DFT results

Within r²SCAN, CaRuAl11 (C2/m) is found to have a convex hull distance ΔE_hull of 41 meV atom⁻¹, an E_coh of 3.93 eV atom⁻¹, an electronic DOS g(EF) of 0.38 per eV per atom, a Sommerfeld parameter γ from the bare DOS at EF of 11.7 mJ/(mol K²) and a D_calc of 3.33 g/cc. charge-disproportionated calcium ferrate(IV) (CaFeO3) was studied in r²SCAN+U, where its convex hull distance ΔE_hull equals 0.0 meV atom⁻¹, its electronic DOS g(EF) equals 0.06 per eV per atom, its Sommerfeld parameter γ from the bare DOS at EF equals 0.70 mJ/(mol K²) and its D_calc equals 4.46 g/cc. Sr7Al13 (P-3m1, #164) was studied in r²SCAN, where its convex hull distance ΔE_hull equals 4 meV atom⁻¹, its E_coh equals 3.26 eV atom⁻¹, its electronic DOS g(EF) equals 0.43 per eV per atom, its Sommerfeld parameter γ from the bare DOS at EF equals 20.2 mJ/(mol K²) and its D_calc equals 3.24 g/cc. Within r²SCAN, MnAuAl (P4/mmm) is found to have a convex hull distance ΔE_hull of 99 meV atom⁻¹, an E_coh of 3.73 eV atom⁻¹, an electronic DOS g(EF) of 0.34 per eV per atom, a Sommerfeld parameter γ from the bare DOS at EF of 2.37 mJ/(mol K²), a D_calc of 10.02 g/cc and a heat of formation with spin-orbit effects included of -0.329 eV atom⁻¹. Within r²SCAN, Ta4Nb2Ge3C3 (C2/c, #15) is found to have a convex hull distance ΔE_hull of 22 meV atom⁻¹, an E_coh of 7.16 eV atom⁻¹, an electronic DOS g(EF) of 0.31 per eV per atom, a Sommerfeld parameter γ from the bare DOS at EF of 8.9 mJ/(mol K²), a D_calc of 11.33 g/cc and a heat of formation with spin-orbit effects included of -0.558 eV atom⁻¹. Within r²SCAN+rVV10, La6Ge2Te3S (C2/m, #12) is found to have a convex hull distance ΔE_hull of 17 meV atom⁻¹, an E_coh of 5.40 eV atom⁻¹, an electronic DOS g(EF) of 0.37 per eV per atom, a Sommerfeld parameter γ from the bare DOS at EF of 10.6 mJ/(mol K²), a D_calc of 6.14 g/cc and a heat of formation with spin-orbit effects included of -1.729 eV atom⁻¹. Sr4Mg3Rh2 (C2/m, #12) was studied in r²SCAN, where its convex hull distance ΔE_hull equals 47 meV atom⁻¹, its E_coh equals 2.80 eV atom⁻¹, its electronic DOS g(EF) equals 0.65 per eV per atom, its Sommerfeld parameter γ from the bare DOS at EF equals 13.77 mJ/(mol K²) and its D_calc equals 3.80 g/cc. Within r²SCAN, HfZr9Zn2 (P4/mmm) is found to have a convex hull distance ΔE_hull of 58 meV atom⁻¹, an E_coh of 5.10 eV atom⁻¹, an electronic DOS g(EF) of 0.97 per eV per atom, a Sommerfeld parameter γ from the bare DOS at EF of 27.4 mJ/(mol K²), a D_calc of 7.30 g/cc and a heat of formation with spin-orbit effects included of -0.058 eV atom⁻¹. Within r²SCAN, ScHf7Zr2 (Cmmm, #65) is found to have a convex hull distance ΔE_hull of 73 meV atom⁻¹, an E_coh of 5.93 eV atom⁻¹, an electronic DOS g(EF) of 0.87 per eV per atom, a Sommerfeld parameter γ from the bare DOS at EF of 20.6 mJ/(mol K²), a D_calc of 10.89 g/cc and a heat of formation with spin-orbit effects included of 0.059 eV atom⁻¹. Within r²SCAN, VPd2Pt6 (C2/m) is found to have a convex hull distance ΔE_hull of 58 meV atom⁻¹, an E_coh of 5.45 eV atom⁻¹, an electronic DOS g(EF) of 1.07 per eV per atom, a Sommerfeld parameter γ from the bare DOS at EF of 22.59 mJ/(mol K²), a D_calc of 17.68 g/cc and a heat of formation with spin-orbit effects included of -0.222 eV atom⁻¹. Within r²SCAN, Sr2Ni2Zn (C2/c) is found to have a convex hull distance ΔE_hull of 83 meV atom⁻¹, an E_coh of 2.93 eV atom⁻¹, an electronic DOS g(EF) of 0.49 per eV per atom, a Sommerfeld parameter γ from the bare DOS at EF of 5.75 mJ/(mol K²) and a D_calc of 5.29 g/cc. Within r²SCAN, CaPtP (I41md, #109) is found to have a convex hull distance ΔE_hull of 16 meV atom⁻¹, an E_coh of 4.99 eV atom⁻¹, an electronic DOS g(EF) of 0.31 per eV per atom, a Sommerfeld parameter γ from the bare DOS at EF of 2.16 mJ/(mol K²), a D_calc of 7.55 g/cc and a heat of formation with spin-orbit effects included of -1.255 eV atom⁻¹. Within r²SCAN, Gd2Mn2O5S2 (I4/mmm, #139) is found to have a convex hull distance ΔE_hull of 211 meV atom⁻¹, an E_coh of 5.50 eV atom⁻¹, an electronic DOS g(EF) of 0.013 per eV per atom, a Sommerfeld parameter γ from the bare DOS at EF of 0.3 mJ/(mol K²) and a D_calc of 5.96 g/cc. Lu3Pt4 (R-3, #148) was studied in r²SCAN, where its convex hull distance ΔE_hull equals 0.0 meV atom⁻¹, its E_coh equals 6.43 eV atom⁻¹, its electronic DOS g(EF) equals 0.33 per eV per atom, its Sommerfeld parameter γ from the bare DOS at EF equals 5.39 mJ/(mol K²), its D_calc equals 16.04 g/cc and its heat of formation with spin-orbit effects included equals -1.281 eV atom⁻¹. Sc2TiAlC (P4/mmm) was studied in r²SCAN, where its convex hull distance ΔE_hull equals 37 meV atom⁻¹, its E_coh equals 5.44 eV atom⁻¹, its electronic DOS g(EF) equals 0.45 per eV per atom, its Sommerfeld parameter γ from the bare DOS at EF equals 5.35 mJ/(mol K²) and its D_calc equals 3.48 g/cc. Within r²SCAN+rVV10, Ba2GaSbN (P21/m) is found to have a convex hull distance ΔE_hull of 127 meV atom⁻¹, an E_coh of 3.92 eV atom⁻¹, an electronic DOS g(EF) of 0.39 per eV per atom, a Sommerfeld parameter γ from the bare DOS at EF of 4.55 mJ/(mol K²), a D_calc of 5.60 g/cc and a heat of formation with spin-orbit effects included of -0.902 eV atom⁻¹. ZnRhSnS4 (Imma, #74) was studied in r²SCAN, where its convex hull distance ΔE_hull equals 89 meV atom⁻¹, its E_coh equals 3.74 eV atom⁻¹, its electronic DOS g(EF) equals 0.28 per eV per atom, its Sommerfeld parameter γ from the bare DOS at EF equals 4.62 mJ/(mol K²), its D_calc equals 5.03 g/cc and its heat of formation with spin-orbit effects included equals -0.594 eV atom⁻¹. Ti5Fe4Pt (P4/mmm, #123) was studied in r²SCAN, where its convex hull distance ΔE_hull equals 42 meV atom⁻¹, its E_coh equals 5.14 eV atom⁻¹, its electronic DOS g(EF) equals 0.62 per eV per atom, its Sommerfeld parameter γ from the bare DOS at EF equals 14.7 mJ/(mol K²), its D_calc equals 7.83 g/cc and its heat of formation with spin-orbit effects included equals -0.365 eV atom⁻¹. Within r²SCAN, Fe2Rh4ZnAl (P4/mmm, #123) is found to have a convex hull distance ΔE_hull of 0.0 meV atom⁻¹, an E_coh of 5.12 eV atom⁻¹, an electronic DOS g(EF) of 0.10 per eV per atom, a Sommerfeld parameter γ from the bare DOS at EF of 1.84 mJ/(mol K²) and a D_calc of 9.64 g/cc. Within r²SCAN, HfPd4Au3 (P4/mmm, #123) is found to have a convex hull distance ΔE_hull of 0.0 meV atom⁻¹, an E_coh of 4.64 eV atom⁻¹, an electronic DOS g(EF) of 0.21 per eV per atom, a Sommerfeld parameter γ from the bare DOS at EF of 4.08 mJ/(mol K²), a D_calc of 15.19 g/cc and a heat of formation with spin-orbit effects included of -0.519 eV atom⁻¹. LaMg9Pd3 (C2/m, #12) was studied in r²SCAN, where its convex hull distance ΔE_hull equals 44 meV atom⁻¹, its E_coh equals 2.82 eV atom⁻¹, its electronic DOS g(EF) equals 0.49 per eV per atom, its Sommerfeld parameter γ from the bare DOS at EF equals 14.9 mJ/(mol K²) and its D_calc equals 4.22 g/cc. Within r²SCAN+rVV10, Ba4PAt3 (Cmmm) is found to have a convex hull distance ΔE_hull of 12 meV atom⁻¹, an electronic DOS g(EF) of 0.49 per eV per atom, a Sommerfeld parameter γ from the bare DOS at EF of 9.28 mJ/(mol K²), a D_calc of 5.85 g/cc and a heat of formation with spin-orbit effects included of -1.397 eV atom⁻¹. Ti5Ir4Pd (P4/mmm, #123) was studied in r²SCAN, where its convex hull distance ΔE_hull equals 25 meV atom⁻¹, its E_coh equals 6.46 eV atom⁻¹, its electronic DOS g(EF) equals 0.84 per eV per atom, its Sommerfeld parameter γ from the bare DOS at EF equals 19.8 mJ/(mol K²), its D_calc equals 12.31 g/cc and its heat of formation with spin-orbit effects included equals -0.855 eV atom⁻¹. RuCuAl (Cmmm, #65) was studied in r²SCAN, where its convex hull distance ΔE_hull equals 90 meV atom⁻¹, its E_coh equals 4.98 eV atom⁻¹, its electronic DOS g(EF) equals 0.42 per eV per atom, its Sommerfeld parameter γ from the bare DOS at EF equals 3.00 mJ/(mol K²) and its D_calc equals 8.26 g/cc.